DFT results

hexagonal SnBa3N in P6_3/mmc, hexagonal | r2SCAN+rVV10 | incompressibility 26 GPa
tetragonal Zn5NiHf in P4/mmm, tetragonal | r2SCAN meta-GGA | interband ε_2 averaged over 800–2500 nm 33
triclinic Cr3VP6O24 in P1, triclinic | r2SCAN+U | electric field gradient V_zz at V 0.32 ×10²¹ V/m² | asymmetry parameter of the electric field gradient at V 0.57 | modulus of the vanadium nuclear quadrupole coupling e²Qq/h 0.406 MHz | highest V NQR frequency 0.084 MHz
tetragonal Ti2SrBaN4 in P4mm, tetragonal, at 600 K | r2SCAN meta-GGA | lattice heat conductivity 3.8 W/m-K | phonon thermal conductivity of the isotopically pure crystal 3.8 W/m-K | lattice thermal conductivity κ_L for 100 nm grains 3.1 W/m-K | lattice thermal diffusivity 1.5 mm²/s | volumetric heat capacity at constant volume 2.53 MJ/(m³ K) | heat-capacity-weighted anharmonic linewidth-to-frequency ratio in percent 4.0
a-O60In40, vanadium on the In site, mean over sites | HSE06 hybrid DFT (remark: this method missed its lab check; a learned potential made the glass) | ε_vert(+1→+2) − E_VBM 0.57 eV | E_c − E_vert(+1→+2) 1.55 eV | ε_vert(0→+1) − E_VBM 1.18 eV | E_c − E_vert(0→+1) 0.94 eV
monoclinic Pd2Ca3As4 in C2/m, monoclinic | r2SCAN meta-GGA | bare plasma frequency ω_pl 2.49 eV | root mean square (RMS) electron velocity on the Fermi surface 4.46 ×10⁵ m/s | interconnect figure of merit ρλ 37.4 ×10⁻¹⁶ Ω m² | plasma frequency along the direction where it is lowest 1.31 eV | largest principal plasma frequency 3.03 eV | electrical resistivity times electron mean free path (ρ·λ) for transport along the best axis 27.6 ×10⁻¹⁶ Ω m²
Tl3Cu2NiF9 in P-3m1 | r2SCAN+U | magnetic moment on the copper atom 0.75 μB | magnetic moment on the nickel atom -1.73 μB
HgCd4Se5 in R3m | r2SCAN + spin-orbit coupling (remark: The undoped crystal's own electrons and holes change the coefficient by 10 μV/K or more up to 10¹⁸ per cm³ at 600 K and up to 10¹⁹ at 900 K, and the second set's often at heavier doping and lower temperature too. Those values, of which some even have their sign reversed, hang on the gap, and on giving electrons and holes the same relaxation time. r2SCAN usually makes a gap too narrow. HSE06 gives these bands a gap of 0.86 eV) | intrinsic S at T = 300 K (DOS scattering model) -684 uV/K | intrinsic S at T = 600 K (DOS scattering model) -329 uV/K | intrinsic S at T = 900 K (DOS scattering model) -215 uV/K
trigonal RhRaNaF6 in P312, trigonal | r2SCAN meta-GGA | closest Rh–F contact distance 1.99 angstrom | closest Na–F contact distance 2.27 angstrom | closest Ra–F contact distance 2.68 angstrom
trigonal K2PdF6 (potassium hexafluoropalladate(IV)) in P-3m1, trigonal, positive charge carriers (holes) | HSE06 + spin-orbit coupling (remark: The holes are so heavy that they may hop rather than move in bands, which the calculation assumes) | thermoelectric power at 300 K and a carrier density of 1e+18 cm⁻³ 798 uV/K | thermoelectric power at 300 K and a carrier density of 1e+19 cm⁻³ 599 uV/K | thermoelectric power at 300 K and a carrier density of 1e+20 cm⁻³ 401 uV/K | thermoelectric power at 300 K and a carrier density of 1e+21 cm⁻³ 203 uV/K
monoclinic IrPdBi2O8 in P2/m, monoclinic | HSE06 hybrid DFT | largest unsigned sphere-projected magnetic moment among iridium sites 0.75 μB | largest unsigned sphere-projected magnetic moment among oxygen sites 0.10 μB
a-Al0.51Mg0.29Y0.2O0.94N0.28 | r2SCAN+rVV10 (remark: a learned potential made the glass) | mean Z*_Al 2.52 e | mean Z*_Mg 2.00 e | mean Z*_N -2.33 e | mean Z*_O -2.06 e | mean Z*_Y 3.53 e